Ga3AlN2As2 (space group Cm)
functional: r²SCAN
remark: without LO-TO splitting
highest zone-center phonon frequency: 557 cm-1